We ran r²SCAN on Pt3InSb2 (Cmcm) and found that its formation energy is -0.54 eV/atom.